{"formula": "TbInO3 (terbium indate)", "sg": "P63cm", "xc": "vdW-DF-cx", "unit cell volume (Z = 6) [Å³]": 422.7}